DFT results

r2SCAN gives Na2Mg5(PO4)4 (P-1) a net moment per formula unit of 0.00 μB.